Calculated properties

Formula; Symmetry; Case; Theory; Theoretical smallest direct gap [eV]
AlBAs2; P-4m2; at 4 GPa; PBEsol; 0.504
indium(I) iodide (InI); Cmcm, orthorhombic; (001)-oriented surface, 9.4 Å slab; BLYP; 1.699